Calculated properties

Calculations on Ni2CuGa (P4/mmm) with PET-OMat-S (machine-learned potential) yield a unit-cell volume of 46.80 Å³ and a number of formula units Z of 1. Calculations on FeRu3Al8 (Immm) with r2SCAN yield a unit-cell volume of 322.3 Å³ and a number of atoms in the cell of 24. With PET-OMAD-S (machine-learned potential), we obtain for CdZnSeTe (R3m) a unit-cell volume (hexagonal axes) of 269.6 Å³ and a number of formula units Z of 3. With PBEsol, we obtain for Ga3AlN2As2 (Fmm2) a unit-cell volume (32 atoms) of 518.1 Å³. With PBEsol, we obtain for VZrInAl (P4mm) a unit-cell volume of 70.42 Å³, a number of atoms in the cell of 4 and a volume per atom of 17.60 Å³. With r²SCAN+rVV10, we obtain for YCl (R-3m) a unit-cell volume (hexagonal axes, Z = 6) of 335.9 Å³ and a volume per atom of 27.99 Å³. Calculations on V12O29 (P-1) with r²SCAN+U yield a unit-cell volume of 1000 Å³, a number of atoms in the cell of 82 and a volume per atom of 12.20 Å³. Calculations on SiGe (Imm2) with GFN1-xTB (tight binding) yield a unit-cell volume (8 atoms) of 194.3 Å³. Calculations on monoclinic zinc tungstate with HSE06 yield a unit-cell volume of 132.4 Å³, a number of formula units Z of 2 and a volume per atom of 11.03 Å³. With PBEsol, we obtain for Mg2KInS4 (I-42m) a unit-cell volume of 393.2 Å³ and a number of formula units Z of 2. Calculations on MnCoPd2Ni2 (P2/m) with PBEsol yield a unit-cell volume of 73.67 Å³, a number of formula units Z of 1 and a volume per atom of 12.28 Å³. Calculations on Np2H2TeS (P-3m1) with r2SCAN yield a unit-cell volume of 112.9 Å³ and a number of formula units Z of 1. Calculations on Mg3PtGa3Ge2 (P-62m) with optB88-vdW yield a unit-cell volume of 167.4 Å³ and a number of atoms in the cell of 9. Calculations on Pb2CaSbBr2Cl (P4/mmm) with PBEsol yield a unit-cell volume (7 atoms) of 230.1 Å³. With r²SCAN+U, we obtain for NiFe2O4 (Pmma) a unit-cell volume of 148.7 Å³ and a number of formula units Z of 2. With r²SCAN+rVV10, we obtain for Au2SnO4 (Amm2) a unit-cell volume of 1989 Å³ and a number of formula units Z of 20. Calculations on VBO4 (P21/c) with r2SCAN yield a unit-cell volume (Z = 4) of 348.5 Å³ and a volume per atom of 14.52 Å³. Calculations on tetragonal tungsten disilicide with vdW-DF3-opt2 yield a unit-cell volume of 81.48 Å³, a number of formula units Z of 2 and a volume per atom of 13.58 Å³. Calculations on TlAlSe2 (I4/mcm) with PET-OMat-S (machine-learned potential) yield a unit-cell volume of 439.5 Å³ and a number of atoms in the cell of 16. Calculations on GaB2P2Sb (P3m1) with PBEsol yield a unit-cell volume (Z = 1) of 98.52 Å³. With r2SCAN, we obtain for K2La2O(BO3)2 (P21/c) a unit-cell volume (Z = 4) of 736.8 Å³ and a volume per atom of 14.17 Å³. Calculations on LuVN2 (R-3m) with r2SCAN yield a unit-cell volume (hexagonal axes) of 131.3 Å³ and a number of atoms in the cell of 12. Calculations on LiTlCl4 (C2/m) with r²SCAN+D4 yield a unit-cell volume of 291.8 Å³ and a number of atoms in the cell of 12. With PET-OMat-S (machine-learned potential), we obtain for IrNi3Cu6Al2 (P3m1) a unit-cell volume of 145.3 Å³ and a number of atoms in the cell of 12. With PBEsol, we obtain for InNbO4 (P2/c) a unit-cell volume of 144.6 Å³ and a number of atoms in the cell of 12. With r²SCAN+rVV10, we obtain for rhombohedral bismuth telluride a unit-cell volume (hexagonal axes) of 525.9 Å³ and a number of formula units Z of 3. Calculations on MnSeO4 (manganese selenate) (Cmcm) with r²SCAN+U yield a unit-cell volume of 317.0 Å³ and a number of atoms in the cell of 24. With r2SCAN, we obtain for Sc3PS2 (Immm) a unit-cell volume of 217.1 Å³ and a number of formula units Z of 2. Calculations on GeBr (P-3m1) with r²SCAN+rVV10 yield a unit-cell volume (Z = 2) of 119.2 Å³. Calculations on Zr8V3CrIr4 (Pm-3m) with PBEsol yield a unit-cell volume of 274.9 Å³ and a number of atoms in the cell of 16. With SCAN+rVV10, we obtain for Nb3WSn2 (Amm2) a unit-cell volume (12 atoms) of 220.0 Å³ and a volume per atom of 18.34 Å³. With r2SCAN, we obtain for CaGeTe2 (Pm) a unit-cell volume (Z = 1) of 125.1 Å³.